## GaZn2Sc3 in P-3m1, trigonal, (11-20) surface, 4.7 Å thick
HSE12s results
computed E_gap: 0.00 eV

## In2Zn2CaSr in P-3m1, trigonal
r2SCAN results
Ca quadrupolar coupling constant C_Q (absolute value): 0.925 MHz
frequency of the uppermost Ca NQR line: 0.198 MHz
principal EFG component V_zz at the Zn site: 5.84 ×10²¹ V/m²
asymmetry parameter η of the Zn EFG tensor: 0.00
Zn quadrupolar coupling constant C_Q (absolute value): 17.2 MHz
frequency of the uppermost Zn NQR line: 5.17 MHz

## Al4AgPtSr2 in Amm2, orthorhombic
r2SCAN results
ε_2 at 0.5 eV excluding the intraband (Drude) term: 57
ε_2 at 0.75 eV excluding the intraband (Drude) term: 45
ε_2 at 1 eV excluding the intraband (Drude) term: 24
ε_2 at 1.25 eV excluding the intraband (Drude) term: 17
ε_2 at 1.5 eV excluding the intraband (Drude) term: 17
ε_2 at 2 eV excluding the intraband (Drude) term: 9.6

## ZnTi2Hf in P4/mmm, tetragonal
r2SCAN results
ε_2 at 0.5 eV excluding the intraband (Drude) term: 76
ε_2 at 0.75 eV excluding the intraband (Drude) term: 44
ε_2 at 1 eV excluding the intraband (Drude) term: 44
ε_2 at 1.25 eV excluding the intraband (Drude) term: 35
ε_2 at 1.5 eV excluding the intraband (Drude) term: 31
ε_2 at 2 eV excluding the intraband (Drude) term: 23